Simulation summary

Within r2SCAN+U, tetragonal Ra2Cu3O4Cl2 (No. 139) is found to have a ⟨V_Bader⟩(Ra) of 28.9 Å^3, a ⟨V_Bader⟩(Cu) of 13.0 Å^3, a ⟨V_Bader⟩(O) of 14.3 Å^3 and a ⟨V_Bader⟩(Cl) of 35.6 Å^3.